Ca5Ge3O11 [P-1] (at T = 600 K) was studied in DFT-r2SCAN, where its phonon frequency at 50% of cumulative κ_lat (grain size 100 nm) equals 62 1/cm and its phonon frequency at 90% of cumulative κ_lat (grain size 100 nm) equals 258 1/cm.
Within DFT-r2SCAN, GaZnRhCr [F-43m] is found to have a shortest Cr–Zn bond length of 2.61 Å, a shortest Rh–Ga bond length of 2.61 Å and a shortest Rh–Zn bond length of 2.61 Å.
CuRuY4 [C2/c] was studied in DFT-r2SCAN, where its density of states at the Fermi energy equals 0.84 per eV per atom.
RhFe3Nb2 [P6_3/mmc] was studied in DFT-r2SCAN, where its Nb-4d N(EF) per eV per Nb atom equals 1.42, its Fe-3d N(EF) per eV per Fe atom equals 0.63 and its Rh-4d N(EF) per eV per Rh atom equals 0.71.
Y2Rb2Se3S [P3m1] was studied in r²SCAN+rVV10, where its zz component of the S electric-field-gradient tensor in its principal axis system equals -0.75 ×10²¹ V/m², its η of the EFG at S equals 0.00, its magnitude of the S quadrupole coupling constant equals 1.26 MHz and its highest S NQR frequency equals 0.632 MHz.
K2MoI2Cl4 [C2/m] was studied in r²SCAN+U+rVV10, where its splitting between the top valence band and the next same-spin band equals 0.04 eV.
Ba3B2S6 [C2/m] was studied in r²SCAN+rVV10, where its hole effective mass along a equals 0.42 m₀ and its hole effective mass along b equals 0.56 m₀.
Within DFT-r2SCAN, InAg8(301) surface [I4/mmm] (InAg8-terminated, with InAg8 beneath) is found to have a WF of 4.45 eV.